Computed values

Compound	Symmetry	System	Method	Remark	Result
ZnInPTe	R3m	(112̄0) slab	r2SCAN	-	E_vac − E_VBM 5.40 eV
CdS	Pmmn	temp. 300 K	r2SCAN+rVV10	-	phonon thermal conductivity in the a direction inside one 100 nm grain 2.3 W/m-K; b-axis lattice thermal conductivity of a single 100 nm grain 1.4 W/m-K; intragranular κ_lat along the c axis (grain size 100 nm) 0.93 W/m-K
Rb₂LiAuH₆	I4/mmm	+0.5% axial strain in the [100] direction	PBEsol	doubtful: two programs disagree under PBEsol	CBM effective mass 0.85 m₀
ZrGeTe	P4/nmm	-	HSE06+SOC	-	undoped thermopower at 300 K with ∇T along c -12 uV/K; undoped thermopower at 600 K with ∇T along c -22 uV/K; undoped thermopower at 900 K with ∇T along c -27 uV/K
Li2Ni3(P2O7)2	P21/c	-	r2SCAN+U shifted to the HSE06 gap	-	direct absorption edge (α = 1 μm⁻¹) 5.62 eV; calculated E_onset − Eg 0.05 eV; direct absorption edge (α = 10 μm⁻¹) 6.47 eV; direct absorption coefficient at 589 nm 0.00 per μm; ideal PCE at 0.5 μm absorber thickness (direct transitions only) 0.0 %
Sc₃As₂S	P3̄m1	-	r2SCAN	-	closest Sc–As contact distance 2.68 Å; closest Sc–S contact distance 2.69 Å
KTlTeSe₄	Cm	-	r2SCAN+rVV10 shifted to the HSE06 gap	-	refractive index n at 589 nm for polarisation normal to (100) 3.16; refractive index n along [010] at λ = 589 nm 3.83; index of refraction along c at a wavelength of 589 nm 4.49
LaAu₂	P6/mmm	-	r2SCAN	-	superconducting energy gap 0.18 meV; relative variation of the superconducting energy gap Δ 51 %; London penetration depth λL 51 nm; coherence length 400 nm; electronic heat capacity coefficient renormalised by electron-phonon coupling 8.1 mJ/(K² mol of formula units); DOS at EF summed over both spin channels 0.70 per eV per atom